{"formula": "Ti2CrMnIr2Al2", "sg": "P-4m2", "xc": "r2SCAN meta-GGA", "antiferromagnetic transition temperature [K]": 471, "mean-field critical temperature [K]": 661, "θCW [K]": -286, "magnon bandwidth [meV]": 133, "highest magnon speed [km/s]": 53, "lowest spin-wave speed c_min [km/s]": 40}
{"formula": "Cs4RhO5", "sg": "I4", "xc": "r2SCAN meta-GGA", "antiferromagnetic transition temperature [K]": 6.9, "mean-field critical temperature [K]": 9.2, "θCW [K]": -11, "magnon bandwidth [meV]": 1.7, "highest magnon speed [km/s]": 1.1, "lowest spin-wave speed c_min [km/s]": 0.76}